orthorhombic perovskite NaMgF₃(001) grown on orthorhombic Rh₂O₃(010), fit 3 by r2SCAN+rVV10 with HSE06 band edges => barrier height for holes going from NaMgF₃ to Rh₂O₃ -4.44 eV, barrier height for electrons going from Rh₂O₃ to NaMgF₃ 2.60 eV
rhombohedral CuAlO₂(011̄2) grown on fluorite CaF₂(110) by r2SCAN+rVV10 with HSE06 band edges => barrier height for holes going from CuAlO₂ to CaF₂ 4.57 eV, barrier height for electrons going from CaF₂ to CuAlO₂ -1.43 eV
Ruddlesden-Popper Ca₃Ti₂O₇(100) grown on tetragonal Ga₂AsP(001) [zincblende (100)] by r2SCAN+rVV10 with HSE06 band edges => barrier height for holes going from Ca₃Ti₂O₇ to Ga₂AsP -3.06 eV, barrier height for electrons going from Ga₂AsP to Ca₃Ti₂O₇ -0.79 eV
cubic ScF₃(110) grown on rhombohedral AlF₃(101̄4) by r2SCAN+rVV10 with HSE06 band edges => barrier height for holes going from ScF₃ to AlF₃ 0.478 eV, barrier height for electrons going from AlF₃ to ScF₃ -1.48 eV
cubic ZnAl₂O₄(110) grown on cubic SiGe(110) by r2SCAN+rVV10 with HSE06 band edges => barrier height for holes going from ZnAl₂O₄ to SiGe -3.99 eV, barrier height for electrons going from SiGe to ZnAl₂O₄ 1.04 eV
cubic SrCl₂(111) grown on orthorhombic Si₂N₂O(100), fit 3 by r2SCAN+rVV10 with HSE06 band edges => barrier height for holes going from SrCl₂ to Si₂N₂O -0.0866 eV, barrier height for electrons going from Si₂N₂O to SrCl₂ -0.0901 eV
perovskite GdGaO₃(001) grown on cubic PrN(100) by r2SCAN+rVV10 with HSE06 band edges (remark: 4f levels left out) => barrier height for holes going from GdGaO₃ to PrN -3.34 eV, barrier height for electrons going from PrN to GdGaO₃ 2.07 eV
Pmc21 InGaN2(010) [wurtzite (10-10)] on P3221 SiO2(10-10) by r2SCAN+rVV10 with HSE06 band edges => barrier height for holes going from InGaN₂ to SiO₂ 2.76 eV, barrier height for electrons going from SiO₂ to InGaN₂ -3.51 eV
Pnma Sb2S3(100) on P213 FeSi(110) by r2SCAN+rVV10 with HSE06 band edges => barrier height for holes going from Sb₂S₃ to FeSi -0.70 eV, barrier height for electrons going from FeSi to Sb₂S₃ -0.37 eV
Pnma LaAsTe(100) on P-6m2 InSe(0001) by r2SCAN+rVV10 with HSE06 band edges => barrier height for holes going from LaAsTe to InSe 0.88 eV, barrier height for electrons going from InSe to LaAsTe 0.23 eV
half-Heusler VFeSb(110) grown on tetragonal AlInAs₂(100) [zincblende (110)] by r2SCAN+rVV10 with HSE06 band edges => barrier height for holes going from VFeSb to AlInAs₂ 0.39 eV, barrier height for electrons going from AlInAs₂ to VFeSb 0.44 eV
rhombohedral KLuS₂(101̄4) grown on hexagonal WSe₂(0001), fit 2 by r2SCAN+rVV10 with HSE06 band edges => barrier height for holes going from KLuS₂ to WSe₂ -0.395 eV, barrier height for electrons going from WSe₂ to KLuS₂ 1.47 eV
orthorhombic InGaN₂(010) [wurtzite (10-10)] grown on orthorhombic Ag₂GeS₃(010) by r2SCAN+rVV10 with HSE06 band edges => barrier height for holes going from InGaN₂ to Ag₂GeS₃ -0.07 eV, barrier height for electrons going from Ag₂GeS₃ to InGaN₂ -0.09 eV
orthorhombic InPO₄(011) grown on tetragonal WO₃(001) by r2SCAN+rVV10 with HSE06 band edges => barrier height for holes going from InPO₄ to WO₃ 0.21 eV, barrier height for electrons going from WO₃ to InPO₄ 3.07 eV
P-43m Cu3NbS4(110) on F-43m GaN(110) by r2SCAN+rVV10 with HSE06 band edges => barrier height for holes going from Cu₃NbS₄ to GaN 0.69 eV, barrier height for electrons going from GaN to Cu₃NbS₄ 0.26 eV
monoclinic Sr₂B₂O₅(001) grown on tetragonal ZrO₂(001), fit 2 by r2SCAN+rVV10 with HSE06 band edges => barrier height for holes going from Sr₂B₂O₅ to ZrO₂ 0.170 eV, barrier height for electrons going from ZrO₂ to Sr₂B₂O₅ 0.645 eV
rock-salt MgO(100) grown on orthorhombic Rb₂PtS₂(011) by r2SCAN+rVV10 with HSE06 band edges => barrier height for holes going from MgO to Rb₂PtS₂ -2.21 eV, barrier height for electrons going from Rb₂PtS₂ to MgO 2.07 eV
P2/c InNbO4(110) on F-43m InP(110) by r2SCAN+rVV10 with HSE06 band edges => barrier height for holes going from InNbO₄ to InP -2.60 eV, barrier height for electrons going from InP to InNbO₄ 0.884 eV
tetragonal WO₃(001) grown on pyrochlore La₂Sn₂O₇(100) by r2SCAN+rVV10 with HSE06 band edges => barrier height for holes going from WO₃ to La₂Sn₂O₇ 0.39 eV, barrier height for electrons going from La₂Sn₂O₇ to WO₃ -2.39 eV
P42/mbc PdSe(001) on F-43m InP(100) by r2SCAN+rVV10 with HSE06 band edges => barrier height for holes going from PdSe to InP -0.0433 eV, barrier height for electrons going from InP to PdSe -0.517 eV
trigonal BaZnO₂(011̄2) grown on orthorhombic PbZrO₃(001) by r2SCAN+rVV10 with HSE06 band edges => barrier height for holes going from BaZnO₂ to PbZrO₃ -0.50 eV, barrier height for electrons going from PbZrO₃ to BaZnO₂ -0.06 eV
tetragonal Ca₄Sb₂O(001) grown on rhombohedral Ba₂PCl(101̄4) by r2SCAN+rVV10 with HSE06 band edges => barrier height for holes going from Ca₄Sb₂O to Ba₂PCl 0.833 eV, barrier height for electrons going from Ba₂PCl to Ca₄Sb₂O 0.382 eV